Calculated properties

r2SCAN run on YAgTe2 in P-421m finished: formation energy = -1.1 eV/atom
r2SCAN+rVV10 run on tetragonal ZnCdHg2Se4 in #82 finished: formation energy = -0.5 eV/atom
r2SCAN run on K3Y2TiS6 in C2/m finished: formation energy = -2.0 eV/atom
PBEsol run on tetragonal PdV in #123 finished: formation energy = -0.2 eV/atom
r2SCAN run on hexagonal Hf2S in #194 finished: formation energy = -1.2 eV/atom
r2SCAN+rVV10 run on rhombohedral TaBSe in #166 finished: formation energy = -0.9 eV/atom
LDA run on hexagonal Nb2P3 in #187 (remark: doubtful: it includes the strain energy of another functional's geometry) finished: formation energy = -0.8 eV/atom
r2SCAN run on tetragonal Zn2Au4Ni in #139 finished: formation energy = -0.1 eV/atom
MACE-MPA-0 (machine-learned potential) run on tetragonal NiZr4Si in #97 finished: formation energy = -0.5 eV/atom
r2SCAN+rVV10 run on CsRh5Te8 in C2/m finished: formation energy = -0.5 eV/atom
r2SCAN run on orthorhombic NbIr2Si in #63 finished: formation energy = -0.8 eV/atom
r2SCAN run on hexagonal Sn6Mn6Zr in #191 finished: formation energy = -0.1 eV/atom
r2SCAN run on KLiHgGe in P21/m finished: formation energy = -0.2 eV/atom
r2SCAN run on tetragonal SnPd12Sc3 in #123 finished: formation energy = -0.8 eV/atom
HSE06 run on tetragonal Hg4MgTe5 in #119 finished: formation energy = -0.4 eV/atom
BEEF-vdW run on AgCu8In3 in R3m (remark: doubtful: it includes the strain energy of another functional's geometry) finished: formation energy = 0.0 eV/atom
r2SCAN run on monoclinic YHF10B2 in #11 finished: formation energy = -3.3 eV/atom
r2SCAN run on tetragonal Pt8Co in #139 finished: formation energy = -0.1 eV/atom
r2SCAN+U+rVV10 run on tetragonal VTlCl4 in #141 finished: formation energy = -1.3 eV/atom
PBEsol run on Zr3N4 in Pnma finished: formation energy = -1.7 eV/atom
LAK run on rhombohedral ScCsSe2 in #166 (remark: doubtful: it includes the strain energy of another functional's geometry) finished: formation energy = -1.8 eV/atom
r2SCAN+rVV10 run on rhombohedral NaC5AsO in #160 finished: formation energy = 0.4 eV/atom
r2SCAN run on MnV3(PO4)4 in Pm finished: formation energy = -2.5 eV/atom
r2SCAN+rVV10 run on orthorhombic AgTlK2Br5 in #36 finished: formation energy = -1.2 eV/atom